First-principles data

## AlZn (P4/nmm)
r²SCAN results
nearest-neighbour spacing d(Zn–Zn): 2.70 angstrom
NN Zn–Al separation: 2.76 angstrom

## PuLi3S3 (R-3)
r²SCAN results
NN Li–S separation: 2.44 angstrom
NN Pu–S separation: 2.80 angstrom

## C10H9O3N2Cl·H2O (P1)
r²SCAN+rVV10 results
NN C–Cl separation: 1.73 angstrom

## mixed-valence perovskite AuCsBr3
r²SCAN+rVV10 results
NN Au–Br separation: 2.45 angstrom
NN Cs–Br separation: 3.86 angstrom

## L12 LaPb3 (Pm-3m)
r²SCAN results
NN La–Pb separation: 3.50 angstrom

## VPb2CsI8 (P-1)
r²SCAN+U+rVV10 results
NN V–I separation: 2.78 angstrom
NN Pb–I separation: 3.07 angstrom
NN Cs–I separation: 3.80 angstrom

## Hg2GePo4 (I-4)
r²SCAN+rVV10 results
NN Ge–Po separation: 2.71 angstrom
NN Hg–Po separation: 2.92 angstrom

## PaCs2S3 (Cmcm)
r²SCAN+rVV10 results
NN Pa–S separation: 2.52 angstrom
NN Cs–S separation: 3.46 angstrom